Computed values

Compound & Space group & Functional & Real permittivity ε′ at 633 nm & Im(ε) at 633 nm \\
\hline
Y5BS4 & I4/m & r²SCAN & -0.58 & 7.3 \\
pyrite-type cobalt diselenide & - & r²SCAN & 12 & 13 \\
MnZr2N3 & Immm & r²SCAN & 12 & 10 \\
YMgPdGa & F$\bar{4}$3m, no. 216 & r²SCAN & -3.5 & 7.2 \\
TiV$_2$P & Cmcm, no. 63 & r²SCAN & 4.3 & 24 \\
MgPdAgIn & F$\bar{4}$3m, no. 216 & r²SCAN & -7.5 & 1.5 \\
Ba$_2$InBi$_2$ & P4/mbm, no. 127 & r²SCAN+rVV10 & 4.9 & 14 \\
Y$_4$N$_3$S & P6$_3$/mmc, no. 194 & r²SCAN & 1.3 & 0.83 \\
V$_2$CoAl & I4/mmm, no. 139 & r²SCAN & 10 & 31 \\
Sr$_2$Pt$_3$InSn$_4$ & P$\bar{4}$m2, no. 115 & r²SCAN & -0.59 & 16 \\
Tm$_2$Au$_2$In & P4/mbm, no. 127 & r²SCAN & -10 & 18 \\
Mg$_2$Pt$_4$Cu$_2$B & I4/mmm, no. 139 & r²SCAN & 1.3 & 16 \\
Y$_2$CuGa$_2$ & P4/mbm, no. 127 & r²SCAN & -4.6 & 15 \\
TaRu$_2$P & Cmcm, no. 63 & r²SCAN & 5.9 & 31 \\
RhCu2Zn3 & Cmmm & r²SCAN & -12 & 13 \\
Zr$_3$Ge$_2$ & P4/mbm, no. 127 & r²SCAN & 5.9 & 18 \\
PrPdGa & Pnma, no. 62 & r²SCAN & -5.5 & 15 \\
Y$_6$InGe$_2$Te$_3$ & C2/m, no. 12 & r²SCAN+rVV10 & 4.7 & 9.4 \\
cerium tetraboride (CeB$_4$) & P4/mbm, no. 127 & r²SCAN & 16 & 20 \\
Fe$_3$Co$_4$Zn & P4/mmm, no. 123 & r²SCAN & -2.4 & 25 \\
NiPtCuGa & Pmmm, no. 47 & r²SCAN & -8.2 & 23 \\
Zr$_2$Pd$_2$Sn & P4/mbm, no. 127 & r²SCAN & 5.1 & 26 \\
In$_4$AsSe$_3$ & I4/mmm, no. 139 & r²SCAN+rVV10 & 2.5 & 3.4 \\
Pd$_{12}$PtZn$_3$ & P4/mmm, no. 123 & r²SCAN & -14 & 17 \\